rhombohedral VAlFe2O6 (R3)
functional: G₀W₀@HSE06
minimum direct quasiparticle gap within a single spin channel (G_0W_0, HSE06 starting point): 2.77 eV
energy separation between spin-up and spin-down conduction band minima from one-shot GW on HSE06: 0.28 eV
bandgap from single-shot GW on top of HSE06: 2.66 eV
valence band edge spin splitting (HSE06+G0W0): 1.62 eV